DFT results

| Formula | Theory | Grafting energy [eV per site] | Ionisation potential [eV] |
|---|---|---|---|
| ⅔ CH3 + ⅓ SiH3 on Si(111) at −3% strain | LDA | 0.149 | 4.02 |